formula, symmetry, system, method, computed band gap [eV]
WMo3C4, Pmm2, -, HSE06, 0.00
hexagonal KHF2, P63/mmc, lattice parameters set to TlHF2 values, HSE06, 8.14